When the Ca-Y pair (Ca_Al–Y_Al) in corundum (Al₂O₃) is calculated with HSE06 (remark: shallow levels aren't counted), the maximum stable charge is 2 e and the most negative stable charge state is -1 e.

When SrLu₂F₈ (C2/m) is calculated with r2SCAN, the electric field gradient V_zz at Sr is 3.54 ×10²¹ V/m², the quadrupole asymmetry parameter for strontium is 0.36, the magnitude of the Sr quadrupole coupling constant is 26.1 MHz, the maximum strontium nuclear quadrupole resonance (NQR) frequency is 4.30 MHz, the electric field gradient V_zz at Lu is 10.5 ×10²¹ V/m² and the quadrupole asymmetry parameter for lutetium is 0.05.

We ran r2SCAN with HSE06 band edges on Ca on Zr's site in Ca2HfZrO6 (P21/c) (in the growth that favours it most) (remark: further charges may be stable) and found that its ΔH_f (E_F = E_VBM + E_g/2) is 0.34 eV.

We ran r2SCAN+rVV10 on In3GaSb4 (I-42m) and found that its nearest-neighbour bond length d(Ga–Sb) is 2.66 Å and its nearest-neighbour bond length d(In–Sb) is 2.81 Å.

When Ti₄Nb₃Al₉ (P4/mmm) is calculated with r2SCAN, the compression modulus is 131 GPa.

When WNiIrCo (Ama2) is calculated with r2SCAN, the average DOS within approximately ±0.4 eV of the Fermi level is 0.645 states/eV per atom, the spin polarisation near the Fermi level is -1.90 % and the maximum spin magnetic moment on a single atom is 1.459 μB.

We ran r2SCAN on Hf₃NiPd₂GaAl₂ (Amm2) and found that its small-sphere absorption in water over the 400–700 nm range is 13 μm²/μm³ and its small-sphere absorption in water over the 700–1350 nm range is 3.7 μm²/μm³.

When CuMgPu2O8 (Cmmm) is calculated with HSE06, the calculated direct gap E_g^dir is 2.26 eV.